When ordered HgS$_{0.5}$Te$_{0.5}$ (P3m1, no. 156) is calculated with LDA, the cell volume V is 116.7 Å³, the number of atoms in the cell is 4 and the volume per atom is 29.17 Å³.

We ran r2SCAN on MnFe$_{3}$ (I4/mmm, no. 139) and found that its cell volume (Z = 4) is 201.4 Å³.

We ran EAM (force field) on NiPd3Au3Al (C222) (remark: doubtful: it relaxed to a cell whose proportions differ from the given one's by over 8%) and found that its cell volume is 493.4 Å³ and its number of formula units Z is 4.

We ran PBE on MnCoPd$_{2}$ (Pmmm, no. 47) and found that its unit cell volume is 56.55 Å³, its number of atoms in the cell is 4 and its volume per atom is 14.14 Å³.

We ran r2SCAN+rVV10 on NbAuTl2O4 (Amm2) and found that its unit-cell volume (Z = 2) is 259.2 Å³ and its volume per atom is 16.20 Å³.

We ran r2SCAN on calcite-type MgCO$_{3}$ and found that its cell volume (hexagonal axes, 30 atoms) is 278.4 Å³.

When NaBaAgSiTe$_{4}$ (I-4, no. 82) is calculated with r2SCAN, the unit cell volume is 538.7 Å³, the number of formula units Z is 2 and the volume per atom is 33.67 Å³.

When Na$_{2}$TlRhO$_{4}$ (P2/m, no. 10) is calculated with r2SCAN, the conventional cell volume (Z = 1) is 96.96 Å³.

We ran HSE06 on La$_{6}$Bi$_{8}$O$_{21}$ (C2/m, no. 12) and found that its unit cell volume is 2635 Å³ and its number of formula units Z is 4.

When LiTl$_{2}$MnCl$_{6}$ (P-3m1, no. 164) is calculated with r2SCAN+U+rVV10, the cell volume is 237.9 Å³ and the number of formula units Z is 1.

When Sn5S8Se2 (C2/m) is calculated with PET-MAD-S 1.6+D3(BJ) (machine-learned potential), the volume of the conventional unit cell is 707.4 Å³, the number of formula units Z is 2 and the volume per atom is 23.58 Å³.

We ran MACE-MPA-0 (machine-learned potential) on SrCuBi (P6$_{3}$/mmc, no. 194) and found that its conventional cell volume is 167.9 Å³ and its number of atoms in the cell is 6.